Calculated properties

crystal; symmetry; theory; unit-cell volume (hexagonal axes, 30 atoms) [Å³]; volume per atom [Å³]
CdHg2Zn2Te5; R3m; GGA-PBEsol; 952.5; 31.75